Calculated properties

According to PBEsol, rocksalt caesium hydride (CsH) (Fm-3m) (remark: doubtful) has a directionally averaged linear coefficient of thermal expansion (CTE) at 300 K of 35.94 ppm/°C, a Grüneisen constant γ at 300 K of 0.995, a heat capacity at 300 K under constant pressure of 41.36 J/(mol K) and a 298.15 K entropy of 72.26 J/(mol K). Measurements on it find a heat capacity of 40.6 J/(mol K) (298 K).
At the PBEsol level, ordered YSb0.5P0.5 (P4/mmm) shows a directionally averaged linear coefficient of thermal expansion (CTE) at 300 K of 11.73 ppm/°C, a Grüneisen constant γ at 300 K of 1.707, a heat capacity at 300 K under constant pressure of 48.38 J/(mol K) and a 298.15 K entropy of 69.02 J/(mol K).
At the PBEsol level, SnPbTe2 (P4/mmm) shows a directionally averaged linear coefficient of thermal expansion (CTE) at 300 K of 21.26 ppm/°C, a Grüneisen constant γ at 300 K of 2.397, a heat capacity at 300 K under constant pressure of 103.12 J/(mol K) and a 298.15 K entropy of 210.80 J/(mol K).
According to PBEsol, B2 ScPd has a directionally averaged linear coefficient of thermal expansion (CTE) at 300 K of 13.20 ppm/°C, a Grüneisen constant γ at 300 K of 2.118, a heat capacity at 300 K under constant pressure of 49.96 J/(mol K) and a 298.15 K entropy of 79.36 J/(mol K).
According to PET-OMAD-S (machine-learned potential), titanium trialuminide (TiAl3) (Fmmm) has a directionally averaged linear coefficient of thermal expansion (CTE) at 300 K of 12.77 ppm/°C, a Grüneisen constant γ at 300 K of 1.637, a heat capacity at 300 K under constant pressure of 89.76 J/(mol K) and a 298.15 K entropy of 91.16 J/(mol K). In experiments on TiAl3 (I4/mmm), the linear thermal expansion coefficient is 14 10⁻⁶/K. In experiments on TiAl3 (γ, I4/mmm), the standard entropy is 94.6 J/(mol K) (298 K). In experiments on TiAl3 (I4/mmm), the heat capacity is 98.38 J/(mol K) (298 K).
At the PBEsol level, ordered Al0.75In0.25P (P-43m) shows a directionally averaged linear coefficient of thermal expansion (CTE) at 300 K of 3.324 ppm/°C, a Grüneisen constant γ at 300 K of 0.500, a heat capacity at 300 K under constant pressure of 42.38 J/(mol K) and a 298.15 K entropy of 47.78 J/(mol K).
At the PBEsol level, Pt1 Rh1 (P4/mmm) shows a directionally averaged linear coefficient of thermal expansion (CTE) at 300 K of 7.880 ppm/°C, a Grüneisen constant γ at 300 K of 2.392, a heat capacity at 300 K under constant pressure of 50.70 J/(mol K) and a 298.15 K entropy of 70.76 J/(mol K).
At the PET-OMAD-S (machine-learned potential) level, K3 Mg4 Na1 Sb4 (I4mm) shows a directionally averaged linear coefficient of thermal expansion (CTE) at 300 K of 23.92 ppm/°C, a Grüneisen constant γ at 300 K of 1.273, a heat capacity at 300 K under constant pressure of 295.1 J/(mol K) and a 298.15 K entropy of 476.5 J/(mol K).